SrRhZn [Pnma]
functional: r²SCAN
electronic density of states near the Fermi level (within about 0.4 eV): 0.455 states/eV per atom

monoclinic Sn5Si7 [#8], at 3 GPa
functional: r²SCAN
minimum optical phonon frequency ω_min at the Γ point (imaginary modes negative): -31.80 cm^-1

YInSe2 [R-3m]
functional: r2SCAN+rVV10
remark: without LO-TO splitting
highest optical phonon frequency at Γ: 204 cm^-1

δ-K3AlF6
functional: G0W0+BSE
binding energy of the first direct exciton: 1.740 eV
refractive index n at 589 nm with electron-hole interaction: 1.386
observed: K3AlF6 (I41/a): refractive index = 1.377 (at 589 nm)

monoclinic Sr2FeWO6 [#14], migration of the Sr vacancy, ion charge: 2, path: the easiest
functional: r2SCAN+U on a learned potential's paths
migration energy: 2.40 eV

tetragonal La4Pd12P [#107]
functional: r²SCAN
interband ε_2 at 0.5 eV: 49
interband ε_2 at 0.75 eV: 17
interband ε_2 at 1 eV: 17
interband ε_2 at 1.25 eV: 22
interband ε_2 at 1.5 eV: 19
interband ε_2 at 2 eV: 15

orthorhombic ZrNb2C3 [#71], (010) facet, 9.0 Å thick layer
functional: HSE12s+SOC
calculated energy gap: 0.0 eV

Mn16O3SeF24 [I222]
functional: r2SCAN+U
largest local moment: 4.22 Bohr magnetons
saturation magnetisation μ_0M_s: 0.00 T
min(E_non-FM) − E_FM: -22 meV per magnetic atom